formula	space group	functional	result
MgAu4Zn3	R-3m	r²SCAN	cell volume (hexagonal axes) 384.5 Å³; number of atoms in the cell 24
LaMg2Cu9	P63/mmc	r²SCAN	cell volume 353.5 Å³; number of atoms in the cell 24
rutile-type silicon(IV) oxide	-	GGA-PBE	cell volume 48.06 Å³; number of atoms in the cell 6
KRbCdCl$_{2}$Br$_{2}$	No. 63	PET-OMAD-S+D3(BJ) (machine-learned potential)	cell volume (28 atoms) 847.9 Å³; volume per atom 30.28 Å³
lead titanium tin oxide (Pb$_{2}$TiSnO$_{6}$)	No. 225	PET-MAD-S 1.6 (machine-learned potential)	cell volume (Z = 4) 514.4 Å³; volume per atom 12.86 Å³
zirconium molybdenum nitride (ZrMo$_{3}$N$_{4}$)	No. 164	r²SCAN	cell volume (Z = 1) 83.87 Å³
SbO2	P42/mnm	r²SCAN	cell volume 81.30 Å³; number of atoms in the cell 6
intermetallic Mo$_{3}$Ag	No. 221	PET-OMat-S (machine-learned potential)	cell volume 63.61 Å³; number of atoms in the cell 4
ScGe$_{2}$SbSeS$_{4}$	No. 8	HSE12+SOC	cell volume 438.6 Å³; number of atoms in the cell 18
Zr$_{4}$In$_{2}$BN	No. 164	MACE-MPA-0 (machine-learned potential)	cell volume 146.8 Å³; number of atoms in the cell 8; volume per atom 18.35 Å³
barium strontium arsenide (Ba$_{4}$SrAs$_{4}$)	No. 64	r²SCAN	cell volume 1229 Å³; number of atoms in the cell 36
Sn$_{4}$SSe$_{3}$	No. 6	rev-vdW-DF2	cell volume 213.2 Å³; number of formula units Z 1; volume per atom 26.65 Å³